FH6NaO6Te (R3)
functional: r2SCAN+rVV10 and r2SCAN
centre of the most intense infrared absorption band: 2656 cm-1
band strength A of the most intense IR absorption: 9244 km/mol
infrared intensity sum: 20818 km/mol
highest polar longitudinal optical phonon frequency: 3365 cm-1

Cr2Li3MnS6 (C2/m)
functional: r2SCAN shifted to the HSE06 gap
refractive index approximately perpendicular to (001) at a wavelength of 589 nm: 2.59
n (E ∥ b, λ = 589 nm): 3.02
index of refraction at 589 nm along a principal axis tilted 9° from a: 3.28

C2Ta5Zr (P21/m), spin-paired calculation
functional: r2SCAN
theoretical E_g: 0.00 eV

Cl8PbRb2Rh (P-1)
functional: r2SCAN+rVV10
principal EFG component V_zz at the Rh site: -9.48 ×10²¹ V/m²
Rh-site field-gradient asymmetry parameter: 0.15

BaMg3TiN4 (Cm), electrons
functional: HSE06 + spin-orbit coupling
Seebeck coefficient (1e+18 cm⁻³ doping, 300 K): -610 μV K⁻¹
Seebeck coefficient (1e+19 cm⁻³ doping, 300 K): -414 μV K⁻¹
Seebeck coefficient (1e+20 cm⁻³ doping, 300 K): -231 μV K⁻¹
Seebeck coefficient (1e+21 cm⁻³ doping, 300 K): -88 μV K⁻¹

GaMg2Rh3 (Cmmm)
functional: r2SCAN
rhodium 4d density of states at the Fermi energy per eV per rhodium atom: 0.45
gallium 4s density of states at the Fermi energy per eV per gallium atom: 0.028
gallium 4p density of states at the Fermi energy per eV per gallium atom: 0.25

AuSiTe (C2/m)
functional: r2SCAN+rVV10
volume-specific absorption cross-section σ_abs/V of a small sphere in H₂O (400–700 nm): 11 μm²/μm³
volume-specific absorption cross-section σ_abs/V of a small sphere in H₂O (700–1350 nm): 2.7 μm²/μm³

AgCuSc (I4mm)
functional: PET-OMat-S (machine-learned potential)
min. optical phonon freq. at Γ (imag. as negative): 133.2 cm-1

Ba3Cu2Mg2Sb4 (P-3m1), holes in the valence band
functional: r2SCAN + spin-orbit coupling
remark: The undoped crystal's own electrons and holes change the coefficient by 10 μV/K or more up to 10¹⁹ per cm³ at 600 K and up to 10¹⁹ at 900 K, and the second set's often at heavier doping and lower temperature too. Those values hang on the gap, and on giving electrons and holes the same relaxation time. r2SCAN usually makes a gap too narrow. HSE06 gives these bands a gap of 0.56 eV
peak relaxation-time-normalized power factor at 600 K with S at least 100 μV K⁻¹ in absolute value: 6.4 ×10¹⁰ W/(m K² s)
peak relaxation-time-normalized power factor at 900 K with S at least 100 μV K⁻¹ in absolute value: 14 ×10¹⁰ W/(m K² s)

ordered Ba0.5Ca0.5Al2O4 (Imm2)
functional: r2SCAN
minimum Al–O interatomic distance: 1.75 Å
minimum Ca–O interatomic distance: 2.39 Å
minimum Ba–O interatomic distance: 2.76 Å

hexagonal lanthanum sesquioxide, pair made of substitutional Sr on the La site and substitutional Sr on the La site
functional: HSE06
total spin moment for q = -2: 0 μB

ordered GaP0.25As0.5Sb0.25 (Amm2), neutral Ga vacancy defect (next to 2 As, 1 P and 1 Sb), supercell size: 32 atoms, reference: pure elements
functional: r2SCAN+SOC
remark: doubtful: it includes the strain energy of another functional's geometry
defect formation energy: 2.74 eV